Calculated properties

Q: What does r2SCAN give for Nb2Rh9Zn (space group P4/mmm, No. 123)?
A: The R(450 nm) is 67 %, the R(550 nm) is 64 %, the R(633 nm) is 65 % and the R(650 nm) is 65 %.